Calculated properties

crystal & symmetry & method & result \\
\hline
tetragonal yttrium nickel iridium germanide (Y₂Ni₄IrGe₃) & P4̄m2, no. 115 & r2SCAN & bare Drude plasma energy 4.08 eV; smallest principal Drude plasma energy ħω_p 2.20 eV; ħω of the lowest plasmon 16.24 eV; plasmonic FOM (−Re ε/Im ε) at 633 nm 0.23; solar absorptivity of the opaque material 40 %; daylight transmission at 10 nm thickness 30 % \\
orthorhombic calcium gold arsenide (Ca₈Au₃As₂) & Cmmm, no. 65 & r2SCAN & bare Drude plasma energy 2.39 eV; smallest principal Drude plasma energy ħω_p 1.39 eV; ħω of the lowest plasmon 10.97 eV; solar absorptivity of the opaque material 55 %; daylight transmission at 10 nm thickness 61 %; spectral extent of optical hyperbolicity 0.12 eV \\
hexagonal Ti₂VNi₁₂Al intermetallic & P6̄m2, no. 187 & r2SCAN & bare Drude plasma energy 1.63 eV; smallest principal Drude plasma energy ħω_p 1.50 eV; ħω of the lowest plasmon 13.32 eV; plasmonic FOM (−Re ε/Im ε) at 633 nm 0.06; solar absorptivity of the opaque material 35 %; daylight transmission at 10 nm thickness 11 % \\
Ca2Rh2CuSi3 & Amm2 & r2SCAN & bare Drude plasma energy 3.13 eV; ħω of the lowest plasmon 16.21 eV; plasmonic FOM (−Re ε/Im ε) at 633 nm 0.14; solar absorptivity of the opaque material 46 %; daylight transmission at 10 nm thickness 31 %; spectral extent of optical hyperbolicity 0.00 eV \\